Calculations on amorphous Fe68Zr20P12 with r2SCAN (remark: a learned potential made the glass) yield a harmonic phonon specific heat at 500 K of 0.404 J/(g K) and a harmonic phonon specific heat at 600 K of 0.407 J/(g K).
With r2SCAN, we obtain for titanium-tungsten-cobalt-molybdenum glass (61 at.% Ti, 18 at.% W, 15 at.% Co and 6 at.% Mo) (remark: a learned potential made the glass; some cells are partly ordered) a harmonic phonon specific heat at 100 K of 0.196 J/(g K), a harmonic phonon specific heat at 150 K of 0.252 J/(g K), a harmonic phonon specific heat at 200 K of 0.279 J/(g K), a harmonic phonon specific heat at 250 K of 0.293 J/(g K), a harmonic phonon specific heat at 300 K of 0.302 J/(g K) and a harmonic phonon specific heat at 400 K of 0.311 J/(g K).
Calculations on amorphous Ni60Fe13B12Si10Cr5 with r2SCAN (remark: a learned potential made the glass) yield a harmonic phonon specific heat at 500 K of 0.482 J/(g K) and a harmonic phonon specific heat at 600 K of 0.490 J/(g K).
Calculations on B0.44C0.56:H glass (25 at.% H, ρ = 2.004 g/cm³) with r2SCAN+rVV10 (remark: a learned potential made the glass) yield a harmonic phonon specific heat at 100 K of 0.192 J/(g K), a harmonic phonon specific heat at 150 K of 0.394 J/(g K), a harmonic phonon specific heat at 200 K of 0.617 J/(g K), a harmonic phonon specific heat at 250 K of 0.842 J/(g K), a harmonic phonon specific heat at 300 K of 1.06 J/(g K) and a harmonic phonon specific heat at 400 K of 1.42 J/(g K).
Calculations on amorphous Al52B35P13 oxide with r2SCAN+rVV10 (remark: a learned potential made the glass) yield a harmonic phonon specific heat at 100 K of 0.268 J/(g K), a harmonic phonon specific heat at 150 K of 0.431 J/(g K), a harmonic phonon specific heat at 200 K of 0.575 J/(g K), a harmonic phonon specific heat at 250 K of 0.697 J/(g K), a harmonic phonon specific heat at 300 K of 0.799 J/(g K) and a harmonic phonon specific heat at 400 K of 0.953 J/(g K).
Calculations on antimony-tellurium-selenium glass (35 at.% Sb, 27 at.% Te and 38 at.% Se) with r2SCAN+rVV10 (remark: a learned potential made the glass) yield a harmonic phonon specific heat at 500 K of 0.230 J/(g K) and a harmonic phonon specific heat at 600 K of 0.231 J/(g K).
Calculations on Si:H glass (35 at.% H, ρ = 1.953 g/cm³) with r2SCAN+rVV10 (remark: a learned potential made the glass; the alloy has partly unmixed) yield a harmonic phonon specific heat at 500 K of 1.05 J/(g K) and a harmonic phonon specific heat at 600 K of 1.11 J/(g K).
Calculations on LaAlO3 glass with r2SCAN+rVV10 (remark: a learned potential made the glass) yield a harmonic phonon specific heat at 500 K of 0.516 J/(g K) and a harmonic phonon specific heat at 600 K of 0.534 J/(g K).
With r2SCAN+rVV10, we obtain for amorphous Si67B19Al8Ca6 oxide (remark: a learned potential made the glass) a harmonic phonon specific heat at 100 K of 0.276 J/(g K), a harmonic phonon specific heat at 150 K of 0.429 J/(g K), a harmonic phonon specific heat at 200 K of 0.558 J/(g K), a harmonic phonon specific heat at 250 K of 0.666 J/(g K), a harmonic phonon specific heat at 300 K of 0.758 J/(g K) and a harmonic phonon specific heat at 400 K of 0.900 J/(g K).
With r2SCAN+rVV10, we obtain for Si-B-Zn-Ca-O glass (cation ratio Si:B:Zn:Ca = 54:27:14:5) (remark: a learned potential made the glass) a harmonic phonon specific heat at 500 K of 0.927 J/(g K) and a harmonic phonon specific heat at 600 K of 0.989 J/(g K).
With r2SCAN+rVV10, we obtain for Al32.3Zr10.2O34.5N23 glass (remark: a learned potential made the glass) a harmonic phonon specific heat at 500 K of 0.786 J/(g K) and a harmonic phonon specific heat at 600 K of 0.825 J/(g K).
With r2SCAN+rVV10, we obtain for Bi-Pb-Ta-O glass (cation ratio Bi:Pb:Ta = 53:33:14) (remark: a learned potential made the glass) a harmonic phonon specific heat at 500 K of 0.252 J/(g K) and a harmonic phonon specific heat at 600 K of 0.257 J/(g K).
Calculations on antimony-selenium glass (59 at.% Sb and 41 at.% Se) with r2SCAN+rVV10 (remark: a learned potential made the glass) yield a harmonic phonon specific heat at 500 K of 0.237 J/(g K) and a harmonic phonon specific heat at 600 K of 0.238 J/(g K).
Calculations on Zr-La-Ti-O glass (cation ratio Zr:La:Ti = 73:21:6) with r2SCAN+rVV10 (remark: a learned potential made the glass) yield a harmonic phonon specific heat at 100 K of 0.176 J/(g K), a harmonic phonon specific heat at 150 K of 0.271 J/(g K), a harmonic phonon specific heat at 200 K of 0.344 J/(g K), a harmonic phonon specific heat at 250 K of 0.396 J/(g K), a harmonic phonon specific heat at 300 K of 0.433 J/(g K) and a harmonic phonon specific heat at 400 K of 0.479 J/(g K).
With r2SCAN+rVV10, we obtain for germanium-antimony-tellurium glass (30 at.% Ge, 36 at.% Sb and 34 at.% Te) (remark: a learned potential made the glass) a harmonic phonon specific heat at 500 K of 0.226 J/(g K) and a harmonic phonon specific heat at 600 K of 0.227 J/(g K).
With r2SCAN, we obtain for amorphous Zr67W21Si12 (remark: a learned potential made the glass) a harmonic phonon specific heat at 500 K of 0.237 J/(g K) and a harmonic phonon specific heat at 600 K of 0.239 J/(g K).
Calculations on germanium-tellurium-sulfur glass (16 at.% Ge, 50 at.% Te and 34 at.% S) with r2SCAN+rVV10 (remark: a learned potential made the glass; the alloy has partly unmixed) yield a harmonic phonon specific heat at 100 K of 0.196 J/(g K), a harmonic phonon specific heat at 150 K of 0.231 J/(g K), a harmonic phonon specific heat at 200 K of 0.251 J/(g K), a harmonic phonon specific heat at 250 K of 0.262 J/(g K), a harmonic phonon specific heat at 300 K of 0.270 J/(g K) and a harmonic phonon specific heat at 400 K of 0.278 J/(g K).
With r2SCAN, we obtain for cobalt-iron-niobium-silicon glass (50 at.% Co, 21 at.% Fe, 12 at.% Nb and 17 at.% Si) (remark: a learned potential made the glass) a harmonic phonon specific heat at 500 K of 0.421 J/(g K) and a harmonic phonon specific heat at 600 K of 0.426 J/(g K).
Calculations on gallium-tellurium-sulfur glass (8 at.% Ga, 80 at.% Te and 12 at.% S) with r2SCAN+rVV10 (remark: a learned potential made the glass; the alloy has partly unmixed) yield a harmonic phonon specific heat at 500 K of 0.221 J/(g K) and a harmonic phonon specific heat at 600 K of 0.222 J/(g K).
Calculations on amorphous Ge19Te44S37 with r2SCAN+rVV10 (remark: a learned potential made the glass; the alloy has partly unmixed) yield a harmonic phonon specific heat at 100 K of 0.200 J/(g K), a harmonic phonon specific heat at 150 K of 0.239 J/(g K), a harmonic phonon specific heat at 200 K of 0.261 J/(g K), a harmonic phonon specific heat at 250 K of 0.274 J/(g K), a harmonic phonon specific heat at 300 K of 0.283 J/(g K) and a harmonic phonon specific heat at 400 K of 0.292 J/(g K).
With r2SCAN+rVV10, we obtain for amorphous La69Zr31 oxide (remark: a learned potential made the glass) a harmonic phonon specific heat at 500 K of 0.408 J/(g K) and a harmonic phonon specific heat at 600 K of 0.417 J/(g K).
With r2SCAN+rVV10, we obtain for Al-Si-P-O glass (cation ratio Al:Si:P = 45:43:12) (remark: a learned potential made the glass) a harmonic phonon specific heat at 500 K of 0.983 J/(g K) and a harmonic phonon specific heat at 600 K of 1.04 J/(g K).
Calculations on (Al0.66La0.34)2O3 glass with r2SCAN+rVV10 (remark: a learned potential made the glass) yield a harmonic phonon specific heat at 500 K of 0.606 J/(g K) and a harmonic phonon specific heat at 600 K of 0.631 J/(g K).
With r2SCAN+rVV10, we obtain for IZO glass (In:Zn = 84:16) (remark: a learned potential made the glass) a harmonic phonon specific heat at 100 K of 0.173 J/(g K), a harmonic phonon specific heat at 150 K of 0.248 J/(g K), a harmonic phonon specific heat at 200 K of 0.304 J/(g K), a harmonic phonon specific heat at 250 K of 0.345 J/(g K), a harmonic phonon specific heat at 300 K of 0.373 J/(g K) and a harmonic phonon specific heat at 400 K of 0.407 J/(g K).